Computed values

Q: What does MACE-MPA-0 (machine-learned potential) give for CO2 in R32?
A: The cell volume (hexagonal axes) is 257.3 Å³ and the number of formula units Z is 9.

Task: estimate the r2SCAN+rVV10 result for In<sub>2</sub>Zn<sub>3</sub>O<sub>6</sub> in R3m.
Answer: cell volume (hexagonal axes) 416.0 Å³ and number of atoms in the cell 33

Q: What does EAM (force field) give for beta-Zr in Im-3m?
A: The cell volume (2 atoms) is 45.73 Å³ and the volume per atom is 22.86 Å³.

Task: estimate the PET-MAD-S 1.6 (machine-learned potential) result for TiN in P6<sub>3</sub>/mmc.
Answer: cell volume (4 atoms) 39.52 Å³

Q: What does r²SCAN give for Au<sub>4</sub>W in R-3m?
A: The cell volume (hexagonal axes, Z = 3) is 256.2 Å³.

Task: estimate the GGA-PBEsol result for Eu4MgIn3 in R-3m.
Answer: cell volume (hexagonal axes, 24 atoms) 697.6 Å³

Task: estimate the PET-OMat-S (machine-learned potential) result for BiHfTi<sub>2</sub> in P4/mmm.
Answer: cell volume (Z = 1) 81.14 Å³

Q: What does HSE give for Pd<sub>3</sub>NiPt<sub>4</sub>Mg in Fmm2 (remark: doubtful)?
A: The cell volume (36 atoms) is 531.1 Å³.